At the SevenNet-l3i5 (machine-learned potential) level, PtS in P42/m, No. 84 (-0.75% biaxial strain in the (001) plane) (remark: without LO-TO splitting) shows a highest Γ-point phonon frequency of 409 1/cm. At the PBEsol level, VSn3 in I4/mmm, No. 139 (remark: without LO-TO splitting) shows a highest Γ-point phonon frequency of 140 1/cm. According to PET-MAD-S 1.6 (machine-learned potential), TlHCl2 in R-3m (remark: without LO-TO splitting) has a highest Γ-point phonon frequency of 741 1/cm. According to r2SCAN, SnGe4C in I-4m2, No. 119 (remark: without LO-TO splitting) has a highest Γ-point phonon frequency of 494 1/cm. According to PBEsol, Pb4MgS5 in R-3m (remark: without LO-TO splitting) has a highest Γ-point phonon frequency of 276 1/cm. At the LDA level, L12 PtCo3 (remark: without LO-TO splitting) shows a highest Γ-point phonon frequency of 236 1/cm. According to MACE-MPA-0 (machine-learned potential), Mo2Ru4CuAl in R-3m (remark: without LO-TO splitting) has a highest Γ-point phonon frequency of 321 1/cm. At the r²SCAN+U level, Co2Si(P2O7)2 in C2/c (remark: without LO-TO splitting) shows a highest Γ-point phonon frequency of 1269 1/cm. At the PBEsol level, InAlP2 in R3m, No. 160 (+2% biaxial strain in the (11-20) plane) (remark: without LO-TO splitting) shows a highest Γ-point phonon frequency of 420 1/cm. According to r2SCAN, Cd2Hg2ZnS5 in I-4m2, No. 119 (-0.5% biaxial strain in the (001) plane) (remark: without LO-TO splitting) has a highest Γ-point phonon frequency of 297 1/cm. At the r²SCAN+U level, Mg2MnNb2O8 in C2/c, No. 15 (remark: without LO-TO splitting) shows a highest Γ-point phonon frequency of 847 1/cm. At the CHGNet 0.3.0+D3(BJ) (machine-learned potential) level, MgBe2SeS2 in Cc (remark: without LO-TO splitting) shows a highest Γ-point phonon frequency of 499 1/cm. At the MACE-MPA-0 (machine-learned potential) level, CdGaAsTe in R3m (remark: without LO-TO splitting) shows a highest Γ-point phonon frequency of 197 1/cm. At the SevenNet-l3i5 (machine-learned potential) level, Mg2CdN2 in C2/m, No. 12 (on the lattice of Mg2ZnN2) (remark: without LO-TO splitting) shows a highest Γ-point phonon frequency of 676 1/cm. At the MACE-MPA-0 (machine-learned potential) level, TiMo2Ga2 in P4/mbm, No. 127 (remark: without LO-TO splitting) shows a highest Γ-point phonon frequency of 289 1/cm. According to r²SCAN+D3(BJ), HOF in P212121, No. 19 (at 3 GPa) (remark: without LO-TO splitting) has a highest Γ-point phonon frequency of 3383 1/cm.